r2SCAN predicts that the Nb-In compound NbIn (space group I4/mmm) has an electrons per atom (filled shells, Nb 4d) of 4.3, a band centre from the Fermi level (filled shells, Nb 4d) of -1.97 eV, an electrons per atom (filled shells, In 5s) of 1.1, a band centre from the Fermi level (filled shells, In 5s) of -5.78 eV, an electrons per atom (filled shells, In 5p) of 2.0 and a band centre from the Fermi level (filled shells, In 5p) of -2.99 eV.
r2SCAN gives barium magnesium indium germanide (BaMg₂InGe) (space group I4mm) an electrons per atom (filled shells, Ba 5p) of 6.0, a band centre from the Fermi level (filled shells, Ba 5p) of -13.87 eV, an electrons per atom (filled shells, In 5s) of 1.5, a band centre from the Fermi level (filled shells, In 5s) of -5.62 eV, an electrons per atom (filled shells, In 5p) of 3.2 and a band centre from the Fermi level (filled shells, In 5p) of -1.82 eV.
r2SCAN+rVV10 gives C₁₃H₁₈N₂O₅ (space group P1̄) an electrons per atom (filled shells, C 2p) of 2.7, a band centre from the valence band top (filled shells, C 2p) of -4.62 eV, an electrons per atom (filled shells, H 1s) of 0.7, a band centre from the valence band top (filled shells, H 1s) of -5.14 eV, an electrons per atom (filled shells, O 2p) of 4.7 and a band centre from the valence band top (filled shells, O 2p) of -3.46 eV.
r2SCAN+U predicts that NiV3(PO4)6 (space group P1) has an electrons per atom (filled shells, O 2p) of 4.9 and a band centre from the valence band top (filled shells, O 2p) of -3.36 eV.
r2SCAN predicts that the Nb-Ru-Pt-Sn compound Nb₂RuPtSn₂ (space group I4̄2d) has an electrons per atom (filled shells, Sn 5s) of 1.3, a band centre from the valence band top (filled shells, Sn 5s) of -7.69 eV, an electrons per atom (filled shells, Sn 5p) of 2.9 and a band centre from the valence band top (filled shells, Sn 5p) of -2.72 eV.
r2SCAN predicts that K₃VO₂(SO₄)₂ (space group P2₁) has an electrons per atom (filled shells, O 2p) of 4.9 and a band centre from the valence band top (filled shells, O 2p) of -2.41 eV.
r2SCAN+rVV10 gives ZrF₄·3H₂O (space group P2₁/c) an electrons per atom (filled shells, F 2p) of 5.6 and a band centre from the valence band top (filled shells, F 2p) of -2.24 eV.
r2SCAN+rVV10 predicts that C₁₅H₁₇N₃O₃ (space group P1̄) has an electrons per atom (filled shells, N 2p) of 3.7 and a band centre from the valence band top (filled shells, N 2p) of -4.22 eV.
r2SCAN+rVV10 gives CsBi2S4 (space group P-1) an electrons per atom (filled shells, Cs 5p) of 6.0, a band centre from the valence band top (filled shells, Cs 5p) of -7.90 eV, an electrons per atom (filled shells, Bi 6s) of 1.9, a band centre from the valence band top (filled shells, Bi 6s) of -10.11 eV, an electrons per atom (filled shells, Bi 6p) of 2.2 and an electrons per atom (filled shells, S 3p) of 4.7.
r2SCAN predicts that WMnFe (space group Imma) has an electrons per atom (filled shells, W 5d) of 5.1, a band centre from the Fermi level (filled shells, W 5d) of -2.69 eV, an electrons per atom (filled shells, Mn 3d) of 5.8, a band centre from the Fermi level (filled shells, Mn 3d) of -2.59 eV, an electrons per atom (filled shells, Fe 3d) of 6.8 and a band centre from the Fermi level (filled shells, Fe 3d) of -2.75 eV.
r2SCAN+rVV10 gives zinc tin antimonide (ZnSn₃Sb₄) (space group R3m) an electrons per atom (filled shells, Zn 3d) of 10, a band centre from the Fermi level (filled shells, Zn 3d) of -7.31 eV, an electrons per atom (filled shells, Sn 5s) of 1.5, a band centre from the Fermi level (filled shells, Sn 5s) of -7.55 eV, an electrons per atom (filled shells, Sn 5p) of 2.4 and a band centre from the Fermi level (filled shells, Sn 5p) of -3.45 eV.
r2SCAN+U gives CaFeV(P₂O₇)₂ (space group P1) an electrons per atom (filled shells, Fe 3d) of 5.6, a band centre from the valence band top (filled shells, Fe 3d) of -7.25 eV, an electrons per atom (filled shells, V 3d) of 3.0, a band centre from the valence band top (filled shells, V 3d) of -2.27 eV, an electrons per atom (filled shells, P 3p) of 1.1 and a band centre from the valence band top (filled shells, P 3p) of -6.87 eV.